When Cu4AuZn4 (I4/mmm) is calculated with r2SCAN, the shortest Cu–Cu bond length is 2.54 Å, the shortest Zn–Zn bond length is 2.55 Å and the shortest Au–Zn bond length is 2.68 Å.

When Ba2ScO3F (I4mm) is calculated with r2SCAN, the shortest Sc–O bond length is 2.02 Å, the shortest Sc–F bond length is 2.40 Å, the shortest Ba–F bond length is 2.66 Å and the shortest Ba–O bond length is 2.72 Å.

When CmP3O9 (C2221) is calculated with r2SCAN, the shortest P–O bond length is 1.48 Å and the minimum Cm–O interatomic distance is 2.37 Å.

When KMgScS3 (P21/m) is calculated with r2SCAN+rVV10, the shortest Mg–S bond length is 2.36 Å, the shortest Sc–S bond length is 2.49 Å and the shortest K–S bond length is 3.16 Å.

When Ba2RhPdIn4 (Amm2) is calculated with r2SCAN, the shortest Rh–In bond length is 2.78 Å, the shortest Pd–In bond length is 2.80 Å, the shortest Ba–Rh bond length is 3.04 Å and the shortest Ba–Pd bond length is 3.13 Å.

When IrAsP (P21/c) is calculated with r2SCAN, the shortest Ir–P bond length is 2.32 Å and the shortest As–P bond length is 2.35 Å.

When Sc3Ir4Zn (R-3m) is calculated with r2SCAN, the shortest Sc–Ir bond length is 2.65 Å and the shortest Ir–Zn bond length is 2.72 Å.

We ran r2SCAN+rVV10 on ordered PdBr2.5Cl0.5 (Amm2) and found that its shortest Pd–Cl bond length is 2.43 Å and its shortest Pd–Br bond length is 2.53 Å.